Simulation summary

Within r2SCAN with HSE06 band edges, an interstitial molybdenum atom (Moᵢ) in m-ZrO₂ (growth conditions most conducive to defect formation) (remark: further charges may be stable) is found to have a formation energy at the VBM for charge state 0 of 5.49 eV.

Within r2SCAN with HSE06 band edges, B vacancy in ScIn(BO3)2 [R-3] (in the growth that favours it most) is found to have a formation energy at the VBM for charge state -3 of 13.48 eV.

An interstitial hydrogen atom (Hᵢ) in Ga₄CdAs₄S [R3m] (growth conditions most conducive to defect formation) was studied in r2SCAN with HSE06 band edges, where its formation energy at the VBM for charge state +1 equals 1.18 eV and its formation energy at the VBM for charge state -1 equals 2.97 eV.

Within r2SCAN with HSE06 band edges, a fluorine dopant on an oxygen site (F_O) in bismuth magnesium vanadium oxide BiMgVO₅ [P2₁/c] (Wyckoff position 4e (0.24, 0.03, 0.98), at the chemical potential limit most favorable to the defect) (remark: further charges may be stable) is found to have a formation energy at the VBM for charge state +1 of -2.20 eV and a formation energy at the VBM for charge state 0 of 0.87 eV.

Within r2SCAN with HSE06 band edges, a magnesium vacancy (VMg) in orthorhombic SnMgN₂ (in equilibrium with the host's decomposition products) is found to have a formation energy at the VBM for charge state +4 of 3.79 eV, a formation energy at the VBM for charge state +3 of 4.07 eV, a formation energy at the VBM for charge state +2 of 3.70 eV and a formation energy at the VBM for charge state -2 of 8.82 eV.

Lanthanum on the rhodium site (LaRh) in perovskite RhLaO₃ (growth conditions most conducive to defect formation) was studied in r2SCAN with HSE06 band edges, where its formation energy at the VBM for charge state +1 equals 1.88 eV and its formation energy at the VBM for charge state 0 equals 2.16 eV.

Within r2SCAN with HSE06 band edges, interstitial H in Ca2ZrO4 [Pbam] (in the growth that favours it most) is found to have a formation energy at the VBM for charge state +1 of -1.79 eV and a formation energy at the VBM for charge state -1 of 5.28 eV.

Li on Ca's site in Ca3AlN3 [P21/c] (site 4e at 0.35 0.72 0.8, in the growth that favours it most) was studied in r2SCAN with HSE06 band edges (remark: further charges may be stable), where its formation energy at the VBM for charge state +1 equals 1.71 eV, its formation energy at the VBM for charge state 0 equals 1.57 eV and its formation energy at the VBM for charge state -1 equals 2.21 eV.